Calculated properties

## tetragonal Ta<sub>3</sub>PdIr<sub>2</sub> (No. 123)
DFT-PBEsol results
unit cell volume: 94.15 Å³
number of atoms in the cell: 6
volume per atom: 15.69 Å³

## monoclinic Tl<sub>3</sub>Cu<sub>3</sub>Ta<sub>2</sub>S<sub>8</sub> (No. 5)
DFT (r2SCAN) results
unit cell volume: 804.2 Å³
number of atoms in the cell: 32

## tetragonal MnPt<sub>7</sub>Si<sub>2</sub> (No. 139)
PET-OMat-S (machine-learned potential) results
unit cell volume: 311.1 Å³
number of atoms in the cell: 20

## trigonal Ga<sub>2</sub>Al<sub>4</sub>AsSb<sub>5</sub> (No. 156)
DFT (r2SCAN) results
unit cell volume (12 atoms): 338.1 Å³

## tetragonal Ag<sub>2</sub>MgGeTe<sub>4</sub> (No. 121)
DFT (r2SCAN) results
unit cell volume: 511.8 Å³
number of formula units Z: 2

## elpasolite Cs<sub>2</sub>KInF<sub>6</sub>
DFT (r2SCAN) results
unit cell volume: 793.6 Å³
number of formula units Z: 4

## monoclinic NaSr<sub>2</sub>GdSn<sub>12</sub>O<sub>16</sub> (No. 6)
DFT (r2SCAN) results
unit cell volume: 593.3 Å³
number of formula units Z: 1

## monoclinic MgZnGaS<sub>3</sub>Cl (No. 6)
hybrid DFT (HSE06) results
unit cell volume: 309.1 Å³
number of atoms in the cell: 14

## SnGe (P63mc)
GFN1-xTB (tight binding) results
unit cell volume (4 atoms): 113.1 Å³

## hexagonal WMoS<sub>4</sub> (No. 187)
PET-OMat-S+D3(BJ) (machine-learned potential) results
unit cell volume: 105.3 Å³
number of formula units Z: 1

## monoclinic AgCuZnSnTe<sub>4</sub> (No. 5)
DFT (r2SCAN) results
unit cell volume (16 atoms): 485.6 Å³
volume per atom: 30.35 Å³

## rhombohedral NiAgCu<sub>2</sub> (No. 160)
EAM (force field) results
unit cell volume (hexagonal axes, 24 atoms): 319.1 Å³

## orthorhombic Li<sub>4</sub>TaSb<sub>11</sub>O<sub>32</sub> (No. 69)
hybrid DFT (HSE06) results
unit cell volume: 2139 Å³
number of formula units Z: 4

## hexagonal TiCu (No. 187)
DFT (LDA) results
unit cell volume: 26.25 Å³
number of atoms in the cell: 2
volume per atom: 13.12 Å³

## tetragonal Ga<sub>2</sub>S<sub>2</sub>Te (No. 109)
DFT-PBE results
unit cell volume: 541.0 Å³
number of atoms in the cell: 20

## orthorhombic HfTiGe (No. 46)
DFT (LDA) results
unit cell volume: 202.7 Å³
number of formula units Z: 4